DFT results

Within r2SCAN, Sr₂Ag₃ in Cmcm, No. 63 is found to have a γ (most stable face and termination) of 0.39 J m-2 and an electron work function for the energetically most favorable surface orientation and termination of 2.52 eV.